Q: What does r2SCAN+rVV10 give for Cs2RbTlI4 in P2/m?
A: The mean Bader charge on cesium atoms is 0.81 e, the mean Bader charge on rubidium atoms is 0.82 e, the mean Bader charge on thallium atoms is 0.61 e and the mean Bader charge on iodine atoms is -0.76 e.

Task: estimate the r2SCAN+rVV10 result for Ca5Ge2Te2 in No. 64.
Answer: energy separation between the two highest valence bands 0.00 eV

Q: What does r2SCAN meta-GGA give for the zirconium titanium iridium antimonide ZrTiIr2Sb2 in No. 6?
A: The B0 is 166 GPa.

Task: estimate the r2SCAN meta-GGA result for the Mg-Mo-Rh compound MgMoRh6 in No. 123.
Answer: N_4d(EF) of Mo in states/(eV·Mo atom) 0.77 and N_4d(EF) of Rh in states/(eV·Rh atom) 0.79

Task: estimate the r2SCAN+rVV10 result for the Sm-Au-Bi compound Sm3Au3Bi4 in No. 220.
Answer: B0 80 GPa

Q: What does r2SCAN meta-GGA give for Y3AgSiS7 in P63?
A: The E above hull is 11 meV atom⁻¹, the E_coh is 5.09 eV/atom and the volumetric mass density is 4.20 g/cm³.

Q: What does r2SCAN+rVV10 give for melt-quenched amorphous Hf-Zr-Al-O-N (cation ratio Hf:Zr:Al = 47:30:23, N/(N+O) = 0.31) (remark: a learned potential made the glass)?
A: The gravimetric density is 7.294 g/cm³, the Young's modulus is 164.171 GPa, the average number of nearest neighbors per cation is 5.741, the average distance between bonded atoms is 2.091 Å and the energy of formation is -2.933 eV/atom.

Q: What does r2SCAN meta-GGA give for Ce3CuS7Si in No. 173?
A: The magnetic moment is 0.25 μ_B/atom.

Q: What does r2SCAN+rVV10 give for the (10-10) facet of Ba3MgS3Te2 in No. 189?
A: The WF is 3.65 eV.

Task: estimate the BEEF-vdW result for the neutral V_{Ir} defect (5-fold site) in La-Ir-Pt-Sn compound La2Ir3PtSn4 in No. 115 (vs. pure elements, 30 atoms/cell) (remark: doubtful: it includes the strain energy of another functional's geometry).
Answer: energy of formation 0.58 eV

Task: estimate the PBE0 result for HgSe7TeZn7 in No. 156.
Answer: theoretical bandgap 1.77 eV

Task: estimate the r2SCAN+rVV10 result for C8H7CuF3N4O4S in No. 9.
Answer: E above hull 299 meV atom⁻¹, E_coh 4.75 eV/atom and volumetric mass density 2.17 g/cm³